At the r²SCAN+U level, MnSrF$_5$ (C2/c) shows a vibrational entropy at 50 K of 22.4 J/(mol K), a vibrational entropy at 100 K of 62.3 J/(mol K), a vibrational entropy at 200 K of 135.8 J/(mol K), a vibrational entropy at 298 K of 191.8 J/(mol K), a vibrational entropy at 600 K of 303.8 J/(mol K) and a vibrational entropy at 1000 K of 390.6 J/(mol K).
According to r2SCAN, Y$_6$P$_5$Te (C2/m) has an energy above the ground-state hull of 14 meV atom⁻¹, a cohesive energy per atom of 5.51 eV per atom, a D(E$_F$) of 0.17 per eV per atom, a band value of the electronic specific heat coefficient of 4.7 mJ/(mol K²), a calculated density of 4.72 g/cm3 and a SOC-corrected formation energy of -1.850 eV per atom.
According to PET-OMAD-S (machine-learned potential), Ga$_2$BSb$_3$ (P3m1) has a lowest q = 0 optical phonon frequency ν$_{opt}$ (minus sign if imaginary) of 38.93 1/cm, an orientation-averaged linear thermal expansion coefficient α$_L$(300 K) of 6.210 ppm/°C, a CTE perpendicular to c at 300 K of 7.813 ppm/°C, a linear thermal expansion coefficient parallel to the c axis at 300 K of 3.003 ppm/°C, an overall Grueneisen parameter (T = 300 K) of 0.729 and a constant-pressure heat capacity at 300 K of 136.92 J/(mol K).
At the r2SCAN level, Ni2RhZn3 (Cmmm) shows an energy above the ground-state hull of 0.0 meV atom⁻¹, a cohesive energy per atom of 3.53 eV per atom, a D(E$_F$) of 0.26 per eV per atom, a band value of the electronic specific heat coefficient of 3.66 mJ/(mol K²) and a calculated density of 9.47 g/cm3.
According to PBEsol+DMFT, TiAs (P2$_1$3) has a Sommerfeld parameter γ of 3.078 mJ/(mol K²).
At the r2SCAN level, In$_6$ZnMg$_5$ (Immm) shows an energy above the ground-state hull of 35 meV atom⁻¹, a cohesive energy per atom of 2.13 eV per atom, a D(E$_F$) of 0.36 per eV per atom, a band value of the electronic specific heat coefficient of 10.2 mJ/(mol K²) and a calculated density of 5.45 g/cm3.
According to r²SCAN, quasi-harmonic to first order, at constant pressure, with the electrons' part, if any, RhRu$_2$ (Cmcm) has a C$_P$ (r²SCAN, T = 300 K) of 72.3 J/(mol K).
At the r²SCAN+rVV10 level, Sc$_2$MnRb$_2$Te$_6$ (C2/m) shows an energy above the ground-state hull of 63 meV atom⁻¹, a cohesive energy per atom of 3.72 eV per atom, a D(E$_F$) of 0.20 per eV per atom, a band value of the electronic specific heat coefficient of 5.2 mJ/(mol K²), a calculated density of 4.73 g/cm3 and a SOC-corrected formation energy of -1.123 eV per atom.
At the r2SCAN level, BaZn13 (Fm-3c) shows an energy above the ground-state hull of 0.0 meV atom⁻¹, a cohesive energy per atom of 1.73 eV per atom, a D(E$_F$) of 0.15 per eV per atom, a band value of the electronic specific heat coefficient of 5.0 mJ/(mol K²) and a calculated density of 7.24 g/cm3.
According to r2SCAN, Zr$_6$C$_2$O (Pnnm) has an energy above the ground-state hull of 69 meV atom⁻¹, a cohesive energy per atom of 6.90 eV per atom, a D(E$_F$) of 0.68 per eV per atom, a band value of the electronic specific heat coefficient of 14.40 mJ/(mol K²) and a calculated density of 6.48 g/cm3.
At the r2SCAN level, In$_2$MgY$_3$ (Cmmm) shows an energy above the ground-state hull of 26 meV atom⁻¹, a cohesive energy per atom of 3.64 eV per atom, a D(E$_F$) of 0.60 per eV per atom, a band value of the electronic specific heat coefficient of 8.40 mJ/(mol K²) and a calculated density of 5.40 g/cm3.
At the r2SCAN level, UEu$_3$O$_6$ (R$\bar{3}$) shows an energy above the ground-state hull of 0.0 meV atom⁻¹, a cohesive energy per atom of 6.38 eV per atom, a D(E$_F$) of 1.14 per eV per atom, a band value of the electronic specific heat coefficient of 26.8 mJ/(mol K²), a calculated density of 7.82 g/cm3 and a SOC-corrected formation energy of -3.498 eV per atom.
According to PBEsol, Rh$_3$IrTi$_4$Sb$_4$ (P$\bar{4}$3m) has an orientation-averaged linear thermal expansion coefficient α$_L$(300 K) of 6.938 ppm/°C, an overall Grueneisen parameter (T = 300 K) of 1.629, a constant-pressure heat capacity at 300 K of 281.3 J/(mol K), a S at 298.15 K of 365.5 J/(mol K) and a n$_e$ − n$_o$ of 0.000.
According to r2SCAN, Ho3CuGeS7 (P63) has a heat capacity at constant volume (50 K) of 78 J/(mol K), a heat capacity at constant volume (100 K) of 163 J/(mol K), a heat capacity at constant volume (200 K) of 245 J/(mol K), a heat capacity at constant volume (298 K) of 271 J/(mol K), a heat capacity at constant volume (600 K) of 292 J/(mol K) and a heat capacity at constant volume (1000 K) of 296 J/(mol K).
According to r²SCAN+rVV10, a-GaGeSe (atomic ratio Ga:Ge:Se = 24:34:42) (remark: a learned potential made the glass) has a vibrational entropy at 300 K of 4.50 k_B per atom and a zero-point vibrational energy (ZPVE) of 28.7 meV atom⁻¹.
At the r²SCAN+rVV10 level, Cs3Np2ZrSe6 (C2/m) shows an energy above the ground-state hull of 43 meV atom⁻¹, a cohesive energy per atom of 4.57 eV per atom, a D(E$_F$) of 0.32 per eV per atom, a band value of the electronic specific heat coefficient of 9.1 mJ/(mol K²), a calculated density of 6.23 g/cm3 and a SOC-corrected formation energy of -1.669 eV per atom.
At the r²SCAN, harmonic, at constant volume level, BaMg2Si2O7 (C2/c) shows a molar heat capacity at constant volume at 298 K (harmonic, r²SCAN) of 204 J/(mol K).
According to PBEsol+DMFT, TiSn$_2$Te$_5$Se (Cm) has a Sommerfeld parameter γ of 16.569 mJ/(mol K²).
According to PBEsol+DMFT, Al$_3$Cu$_2$NiHfSc$_2$ (Amm2) has a Sommerfeld parameter γ of 12.762 mJ/(mol K²).
According to r2SCAN, RuMnScH$_6$ (F$\bar{4}$3m) has an energy above the ground-state hull of 0.0 meV atom⁻¹, a cohesive energy per atom of 3.42 eV per atom, a D(E$_F$) of 0.26 per eV per atom, a band value of the electronic specific heat coefficient of 5.58 mJ/(mol K²) and a calculated density of 4.78 g/cm3.
According to r2SCAN, SnRh$_4$Ti$_3$ (Pmma) has an energy above the ground-state hull of 45 meV atom⁻¹, a cohesive energy per atom of 5.65 eV per atom, a D(E$_F$) of 0.67 per eV per atom, a band value of the electronic specific heat coefficient of 12.72 mJ/(mol K²), a calculated density of 9.19 g/cm3 and a SOC-corrected formation energy of -0.759 eV per atom.
According to r²SCAN, harmonic, UZr5C6 (C2/m) has a S$_{vib}$(298 K, r2SCAN) of 223 J/(mol K), a highest Γ-point phonon frequency without LO-TO splitting (r2SCAN) of 626 1/cm, a largest imaginary phonon frequency (r2SCAN, given as negative, 0 if none) of 0 1/cm, a min. optical phonon freq. at Γ (DFT-r2SCAN, neg. if imag.) of 159 1/cm, a centre of gravity of the r²SCAN vibrational density of states of 344 1/cm and a vibrational zero-point energy at the r²SCAN level of 63.9 meV atom⁻¹.
According to PET-OMat, harmonic, on a structure that the potential relaxed and DFT didn't, Ta$_2$FeTe$_6$ (C2/m) has an upper-to-lower edge frequency ratio of the lowest phonon band gap (machine-learning potential, 1 if no gap) of 1.05, a zero-point energy from a machine-learned potential of 21.8 meV atom⁻¹ and a vibrational entropy at 298 K from a machine-learning potential of 380.7 J/(mol K).
According to r2SCAN, LiIrF6 (R-3) has a heat capacity at constant volume (50 K) of 36.0 J/(mol K), a heat capacity at constant volume (100 K) of 81.6 J/(mol K), a heat capacity at constant volume (200 K) of 136.8 J/(mol K), a heat capacity at constant volume (298 K) of 162.4 J/(mol K), a heat capacity at constant volume (600 K) of 188.0 J/(mol K) and a heat capacity at constant volume (1000 K) of 195.2 J/(mol K).